Computed values

compound, theory, remark, result
cubic InAs(110) on SiC(110) (F4̄3m), r²SCAN+rVV10, -, W_sep 1.59 J/m²; minimum interfacial distance 2.26 angstrom; interface dipole (ID) -0.46 eV
P63/mmc C(0001) on Pnma TiSi(001), r²SCAN+rVV10, -, W_sep 0.38 J/m²; minimum interfacial distance 2.98 angstrom; interfacial contact potential 0.33 eV
orthorhombic SrN₆(113) on tetragonal CuInS₂(101), r²SCAN+rVV10, -, W_sep 0.652 J/m²; minimum interfacial distance 2.32 angstrom; interface dipole (ID) -1.34 eV
cubic RuSi(110) on trigonal SiO₂(011̄1), r²SCAN+rVV10, -, W_sep 1.39 J/m²; minimum interfacial distance 1.67 angstrom; interface dipole (ID) 0.22 eV
ilmenite-type CaSnO₃(0001) on cubic BaO(100), r²SCAN+rVV10, -, W_sep 0.845 J/m²; minimum interfacial distance 2.17 angstrom; interface dipole (ID) -2.26 eV
Fm-3m TiN(100) on P4/mmm K2PdCl4(001), r²SCAN+rVV10, this method failed a lab check: work of separation, W_sep 0.614 J/m²
P-4m2 AlGaAs2(112) [zincblende (110)] on F-43m ErAuSn(110), r²SCAN+rVV10, -, W_sep 1.46 J/m²; minimum interfacial distance 2.58 angstrom; interface dipole (ID) 0.496 eV
Pmc21 ScAlN2(010) [wurtzite (10-10)] on Pna21 MgSiN2(100), r²SCAN+rVV10, -, W_sep 3.99 J/m²; minimum interfacial distance 1.82 angstrom; interface dipole (ID) -1.98 eV
hexagonal Zr(101̄1) on orthorhombic BaMgF₄(010), r²SCAN+rVV10, this method failed a lab check: work of separation, W_sep 0.80 J/m²
tetragonal NbTe₄(110) on ζ-Fe2N-type W₂C(101), r²SCAN+rVV10, -, W_sep 2.17 J/m²; minimum interfacial distance 2.64 angstrom; interfacial contact potential -0.14 eV
Fm-3m ScSb(100) on P-42m AgIn5Se8(001), r²SCAN+rVV10, this method failed a lab check: work of separation, W_sep 0.821 J/m²
NaCl-type InTe(100) on tetragonal CuMnAs(001), r²SCAN+rVV10, -, W_sep 1.44 J/m²; minimum interfacial distance 2.61 angstrom; interfacial contact potential -0.38 eV
R-3m AgScO2(01-12) on P4/nmm LaCuOS(001), r²SCAN+rVV10, -, W_sep 0.94 J/m²; minimum interfacial distance 1.95 angstrom; interface dipole (ID) -0.25 eV
Na(110)–ZrSiO₄(100) (zircon type) interface, r²SCAN+rVV10, this method failed its lab check, W_sep 0.69 J/m²; work of adhesion (capped at twice the metal surface energy) 0.53 J/m²; Young contact angle θ_Y 0 deg
tetragonal NbO₂(101) on trigonal ZrSe₂(0001), r²SCAN+rVV10, -, W_sep 0.668 J/m²; minimum interfacial distance 2.62 angstrom; interface dipole (ID) -1.55 eV
zircon-type HfSiO₄(100) on hexagonal MoSe₂(0001), r²SCAN+rVV10, -, W_sep 0.387 J/m²; minimum interfacial distance 3.03 angstrom; interface dipole (ID) 0.203 eV